Calculated properties

| Formula | Symmetry | Case | Functional | Calculated bandgap energy [eV] | measured |
|---|---|---|---|---|---|
| LaAuSe | P4/nmm | - | WC | 0.2 | - |
| NaCuNpTe3 | Cmcm | - | DFT-HSE06 | 1.1 | - |
| La4CoBi2 | Cmmm | - | HSE12 | 0.0 | - |
| C11H7BF9N3 | P21 | - | DFT-HSE06 | 5.1 | - |
| MnFeB2 | Pmn21 | - | DFT-r2SCAN | 0.0 | - |
| MgZn3Se3Te | Pmm2 | fixed CdZn3Se3Te cell | DFT-HSE06 | 2.1 | - |
| MgZn2Cl6 | C2/m | fixed MgMn2Cl6 cell | DFT-HSE06 | 5.7 | - |
| Ca2Ni3RhSi4 | P-4m2 | - | DFT-r2SCAN | 0.0 | - |
| ScCrTeO6 | P321 | - | DFT-HSE06 | 4.0 | - |
| RbLiSi2O5 | P21 | - | DFT-HSE06 | 6.6 | - |
| Li4CaSb2 | R-3m | - | r2SCAN+rVV10 | 1.1 | - |
| BaZnO2 | Cmcm | - | DD-r2SCANH | 4.9 | - |
| Mg2InAl3O8 | R-3m | - | B3PW91 | 5.6 | - |
| ZnGa2SiAs4 | I-42m | - | DD-RSH-CAM | 1.7 | - |
| K2CuRh3F12 | C2/m | - | DFT-r2SCAN | 0.0 | - |
| Li2MnNpCl8 | P2/m | - | DFT-HSE06 | 2.6 | - |
| GeSi2As3 | C2/m | - | TASK | 1.3 | - |
| C31H32BrN3O3 | P1 | - | r2SCAN+rVV10 | 3.2 | - |
| ordered GaP0.5As0.5(010) surface | P21/m | film 5.9 angstroms in thickness | DFT-PBEsol | 0.0 | bulk GaP0.5As0.5 (alloy, F-43m): band gap 2.05 eV |
| Co2Pt2Ni3 | P-1 | - | DFT-HSE06 | 0.0 | - |
| Y2Pt4InAl3 | P-4m2 | - | DFT-r2SCAN | 0.0 | - |
| YZrIrO6 | P2/c | - | DFT-r2SCAN | 0.3 | - |
| Ga2AlTe3 | C2/m | - | DFT-HSE06 | 1.9 | - |
| CaNi2InZn2 | P-3m1 | on the lattice of CaNi2AgZn2 | HSE03 | 0.0 | - |